First-principles data

We ran r²SCAN on LaEu2NbO6 (No. 14) and found that its net moment is 0.00 μB per formula unit.
We ran r²SCAN on Ti3Fe (Immm) and found that its net moment is 0.5 μB per formula unit.
When Cu2SnSeS2 (No. 9) is calculated with HSEsol, the magnetic moment per formula unit is 0.00 μB.
We ran r2SCAN+U on MnScTiO5 (No. 55) and found that its magnetic moment is 0.00 μB/formula unit.
When double perovskite La2FeCoO6 (No. 148) is calculated with HSE, the magnetic moment is 5.0 μB per formula unit.
When MgNi2O3 (No. 164) is calculated with PW91 (remark: other calculations of this phase find no net moment), the magnetic moment is 4.00 μB per formula unit.
We ran r²SCAN on KGa2Al2 (No. 139) and found that its magnetic moment is 0.00 μB/formula unit.
When PbSn9O20 (No. 10) is calculated with r2SCAN+rVV10, the magnetic moment is 0.00 μB/formula unit.
When Fe3OsO8 (No. 164) is calculated with r2SCAN+U, the total magnetic moment per formula unit is 14.00 μB.
We ran GGA-PBEsol on AuPbSb (P63/mmc) and found that its total spin moment is 0.00 μB/formula unit.
We ran r²SCAN on NaThFe4Si4 (No. 123) and found that its magnetic moment is 9.18 μB per formula unit.
We ran r²SCAN on Cr3Te2O10 (P-1) (remark: another spin order may be lower) and found that its net moment is 6.0 μB/formula unit.
When Nb3O (R-3c) is calculated with r²SCAN, the net moment is 0.00 μB/formula unit.
We ran rev-vdW-DF2 on Hf5SbTe4 (No. 38) and found that its total magnetic moment is 0.00 μB per formula unit.
We ran GGA-PBEsol on Th7Rh3 (No. 186) and found that its total spin moment is 0.00 μB per formula unit.
We ran r²SCAN on Ca4Pd7Ge6 (I4/mmm) and found that its magnetic moment is 0.00 μB per formula unit.